First-principles data

When Cu2Ge3O8 (space group C2/m) is calculated with DFT (r2SCAN), the avg. on-site spring constant k of Cu is 166 N/m, the avg. on-site spring constant k of Ge is 434 N/m and the avg. on-site spring constant k of O is 256 N/m. We ran DFT (r2SCAN) on CaMgSe2 (space group P4/mmm) and found that its avg. on-site spring constant k of Ca is 104 N/m, its avg. on-site spring constant k of Mg is 34 N/m and its avg. on-site spring constant k of Se is 85 N/m.